Rb2Mg3Cl8 [C2/m, No. 12] was studied in r2SCAN+rVV10, where its average electron effective mass equals 0.46 mₑ. CdF2·H2O [Cmc2_1, No. 36] was studied in r2SCAN+rVV10, where its average electron effective mass equals 0.43 mₑ.